Calculated properties

Crystal & Symmetry & System & Functional & Remark & Surface energy [J/m2] \\
\hline
Ba3Mg6Bi5Sb (01-16) surface & P-3m1 & - & r²SCAN & - & 0.4 \\
Sc6As5Se & C2/m & (010) surface, 11.5 Å film & LDA & doubtful: it includes the strain energy of another functional's geometry & 1.8 \\
Ba3Sc4O9 (01-15) surface & R-3 & - & r²SCAN & - & 1.2 \\
Nd2BiO2 & Cmce & (311) surface & r2SCAN+rVV10 & - & 1.0 \\
CoRuF6 & R-3 & (01-12) surface, ending in half a plane of F over 2 F, CoRu, 2 F, 2 F and 2 F & r2SCAN+U & - & 0.3 \\
CuCdGaS3 & Cc & (101) surface & r2SCAN+rVV10 & - & 0.7 \\
La2Co2Ga2C (001) surface & C2/m & top layer La, then Ga & r²SCAN & - & 0.8 \\
trigonal Te (10-10) surface & - & - & r2SCAN+rVV10 & - & 0.2 \\
Bi6O8S (10-14) surface & R-3 & - & r²SCAN & - & 0.3 \\
PbBi2ThSi3O12 (100) surface & P2_13 & - & r²SCAN & - & 0.8 \\
2H-AgGaO2 & P63/mmc & (10-10) surface, ending in AgO2 over 2 Ga & r²SCAN & - & 0.9 \\
Ni2B & I4/mcm & (332) surface, no spin & r²SCAN & - & 2.5 \\
Cs2C2O4 (211) surface & Pbam & - & r²SCAN & - & 0.2 \\
TaWN & P4/nmm & (100) surface, 4.6 Å film & r²SCAN & - & 3.6 \\
CuHf2N3 & R-3m & (0001) surface & r²SCAN & - & 1.4 \\
NbO2 (103) surface & I4_1/amd & - & r²SCAN & - & 1.2 \\